Computed values

| Compound | Space group | Theory | Result |
|---|---|---|---|
| Sr4Pd4Sn3 | C2/c | r²SCAN | unit-cell volume (44 atoms) 1135 Å³ |
| Cu2Sr | Fd-3m, no. 227 | r²SCAN | unit-cell volume (Z = 8) 465.5 Å³; volume per atom 19.40 Å³ |